Calculated properties

| Compound | Space group | Case | Method | Remark | Result | measured |
|---|---|---|---|---|---|---|
| YPd2Pt | P4/mmm | - | r2SCAN | - | atomic volume 17.2 Å³/atom | - |
| RhAuGe2 | R-3m | - | r2SCAN | - | volume-specific absorption cross-section σ$_{abs}$/V of a small sphere in H₂O (400–700 nm) 11 μm²/μm³; volume-specific absorption cross-section σ$_{abs}$/V of a small sphere in H₂O (700–1350 nm) 5.9 μm²/μm³ | - |
| wurtzite InN | P63mc | - | HSE06 | - | computed min. direct gap 0.71 eV | band gap = 0.69 eV (wurtzite, 298 K) |
| amorphous Zn46Sn23Ge17W14 oxide | - | - | r2SCAN+rVV10 | a learned potential made the glass | mean Born charge of Ge 3.49 e; mean Born charge of O -1.97 e; mean Born charge of Sn 4.04 e; mean Born charge of W 5.21 e; mean Born charge of Zn 2.27 e | - |
| Li$_3$Tl$_3$HgBr$_8$ | R$\bar{3}$m | - | HSE06 | - | computed min. direct gap 2.72 eV; bandgap calculated with spin–orbit coupling (SOC) 2.45 eV; computed spin-orbit-corrected direct band-gap energy 2.68 eV | - |
| Sc$_2$NiIr | Fm$\bar{3}$m | - | r2SCAN | - | imaginary part of the dielectric constant due to interband transitions at 0.5 eV 32; imaginary part of the dielectric constant due to interband transitions at 0.75 eV 51; imaginary part of the dielectric constant due to interband transitions at 1 eV 34; imaginary part of the dielectric constant due to interband transitions at 1.25 eV 20; imaginary part of the dielectric constant due to interband transitions at 1.5 eV 12; imaginary part of the dielectric constant due to interband transitions at 2 eV 8.0 | - |
| W$_3$Ni | P$\bar{1}$ | - | r2SCAN | - | formation enthalpy 0.03 eV per atom | - |
| TiNbAl$_6$ | Cmmm | - | PBEsol+DMFT | - | largest lasting magnetic moment of any d shell in the paramagnetic regime 0.162 μ_B; max. d-shell μ$_{inst}$ 1.728 μ_B; quasiparticle mass enhancement 1.128 | - |
| PrMg$_2$(111) on DyH$_2$(111) | - | - | r2SCAN+rVV10 | - | work of separation W$_{sep}$ 1.56 J/m^2; minimum distance across the interface d$_{min}$ 2.17 Å; contact potential 0.33 eV | - |
| Cs$_2$LiMnO$_4$ | Cmc2$_1$ | - | r2SCAN+U | - | minimum Mn–O interatomic distance 1.69 Å; minimum Li–O interatomic distance 1.93 Å; minimum Cs–O interatomic distance 3.06 Å | - |
| Zr3Co7Cu2 | R-3m | - | r2SCAN | - | resistivity–mean free path product along the worst axis 23.7 ×10⁻¹⁶ Ω m²; degree of transport spin polarisation 18 % | - |
| Ba$_2$MgAsP | Cmc2$_1$ | n-type conduction | HSE06+SOC | - | Seebeck coefficient at 300 K and a carrier concentration of 1e+18 cm⁻³ -409 μV K⁻¹; Seebeck coefficient at 300 K and a carrier concentration of 1e+19 cm⁻³ -218 μV K⁻¹; Seebeck coefficient at 300 K and a carrier concentration of 1e+20 cm⁻³ -70 μV K⁻¹; Seebeck coefficient at 300 K and a carrier concentration of 1e+21 cm⁻³ -33 μV K⁻¹ | - |
| ordered Ba$_{1.5}$Sr$_{0.5}$Ge | Ibam | - | r2SCAN | - | electron DOS effective mass 0.18 mₑ; conduction band effective density of states N$_c$ at 300 K 1.9e+18 per cm³; ΔE to next CB 0.37 eV; hole mass 0.43 mₑ; effective hole mass for density of states calculations 0.76 mₑ; valence band effective density of states N$_v$ at 300 K 1.7e+19 per cm³ | - |
| Hf$_2$Nb$_2$Al$_3$ | P6/mmm | - | r2SCAN | - | principal component of the electric field gradient at the hafnium site 8.76 ×10²¹ V/m²; (V$_{xx}$ − V$_{yy}$)/V$_{zz}$ at the Hf site 0.00; Hf NQCC (absolute value) 714 MHz; highest Hf NQR frequency 153 MHz; principal component of the electric field gradient at the niobium site 7.91 ×10²¹ V/m²; (V$_{xx}$ − V$_{yy}$)/V$_{zz}$ at the Nb site 0.00 | - |
| La$_2$MgAg$_4$Zn$_3$ | P$\bar{4}$m2 | - | r2SCAN | metallic, and in good metals electrons carry most of the heat | Pugh's ratio B/G 4.34; longitudinal wave velocity 3.54 km/s; shear wave velocity 1.49 km/s; average sound speed v$_{avg}$ 1.68 km/s; T$_D$ 180 K; minimal lattice thermal conductivity (k$_{min}$) 0.47 W/m-K | - |
| Zn$_2$GeTe$_4$ | I$\bar{4}$2m | n-type conduction | HSE06+SOC | - | Seebeck coefficient at 600 K and a carrier concentration of 1e+18 cm⁻³ -508 μV K⁻¹; Seebeck coefficient at 600 K and a carrier concentration of 1e+19 cm⁻³ -315 μV K⁻¹; Seebeck coefficient at 600 K and a carrier concentration of 1e+20 cm⁻³ -156 μV K⁻¹; Seebeck coefficient at 600 K and a carrier concentration of 1e+21 cm⁻³ -65 μV K⁻¹ | - |
| gamma-Ni$_{31}$Si$_{12}$ | - | - | r2SCAN+D3 | - | spin magnetic moment μ$_S$ on the nickel atom 0.00 μ_B | - |
| Ti$_2$Nb$_3$Mo$_4$ | P$\bar{3}$m1 | - | r2SCAN | - | principal component of the electric field gradient at the titanium site 0.27 ×10²¹ V/m²; (V$_{xx}$ − V$_{yy}$)/V$_{zz}$ at the Ti site 0.00; Ti NQCC (absolute value) 1.61 MHz; highest Ti NQR frequency 0.345 MHz | - |
| CrNi$_2$Pt$_8$ | C2/m | - | r2SCAN+SOC | - | orbital magnetic moment of chromium with spins along the b axis 0.113 μ_B; orbital magnetic moment of nickel with spins along the b axis -0.008 μ_B; chromium orbital moment m$_{orb}$ for the [0.27 0 1] spin direction 0.081 μ_B; nickel orbital moment m$_{orb}$ for the [0.27 0 1] spin direction 0.007 μ_B | - |
| CaMn3O(PO4)3 | P21/m | - | r2SCAN+U | - | elastic tensor component C$_{46}$ 2.8 GPa | - |
| CaYAgTeSe$_2$ | Cmcm | - | HSE06 | - | computed band gap 1.61 eV | - |
| InGa$_2$NAs$_2$ | Imm2 | - | PET-OMAD-S (machine-learned potential) | - | atomic volume 19.9 Å³/atom | - |
| CuPd(110) deposited on W$_2$C(101) (ζ-Fe2N structure) | - | - | r2SCAN+rVV10 | - | work of separation W$_{sep}$ 3.67 J/m^2; work of adhesion (capped at twice the metal surface energy) 3.67 J/m^2; equilibrium contact angle 28.0 °; interface spacing 1.80 Å | - |
| TlAg3HfS4 | P-43m | - | r2SCAN+SOC | - | valence-band spin-orbit splitting Δ$_{SO}$ 0.073 eV; hole-band spin splitting 0.00 meV; spin-splitting energy ΔE (CB) 28 meV; spin-splitting coefficient α$_{CB}$ 0.38 eV Å | - |
| Si | Cmcm | - | r2SCAN | - | m$_e$* 0.99 mₑ | Si (phase not stated): electron mass = 0.19 m_e (lowest value of the anisotropic mass) |
| RbBe$_4$As$_3$ | P4/mmm | on the lattice of KBe4As3 | GW (G0W0@HSE06) | - | computed smallest valence-to-conduction band gap at the same k-point 1.638 eV | - |
| Mg$_2$CoSe$_3$ | Pmmn | - | r2SCAN+rVV10 | - | ρ 4.76 g/cm³; energy above the convex hull of competing phases 55 meV per atom; cohesion energy 3.82 eV per atom; density of states at the Fermi energy 0.16 per eV per atom | - |
| CaBeO$_2$ | I$\bar{4}$2d | - | r2SCAN | - | incompressibility 137 GPa | - |
| CuSn$_2$ | Fm$\bar{3}$m | on the lattice of IrSn2 | PET-MAD-S 1.6 (machine-learned potential) | - | elastic constant C$_{11}$ 124.0 GPa; elastic constant C$_{12}$ 56.89 GPa; elastic constant C$_{44}$ -1.78 GPa | - |
| GaAs3O9 | Cc | - | r2SCAN | signs depend on the cell's orientation | electro-optic coefficient r$_{23}$ 1.19 pm/V; electro-optic coefficient r$_{42}$ 1.12 pm/V; electro-optic coefficient r$_{11}$ 0.91 pm/V; electro-optic coefficient r$_{33}$ -0.62 pm/V; electro-optic coefficient r$_{13}$ -0.57 pm/V; electro-optic coefficient r$_{51}$ -0.36 pm/V | - |
| Mo$_4$Co$_3$Ir | Pmm2 | - | PBEsol | - | atomic volume 13.1 Å³/atom | - |
| Nb$_2$V$_3$Ga | R$\bar{3}$m | - | r2SCAN | - | Nb 4d contribution to N(E$_F$) in states per eV per Nb atom 0.77; V 3d contribution to N(E$_F$) in states per eV per V atom 1.22; Ga 4s contribution to N(E$_F$) in states per eV per Ga atom 0.013; Ga 4p contribution to N(E$_F$) in states per eV per Ga atom 0.13 | - |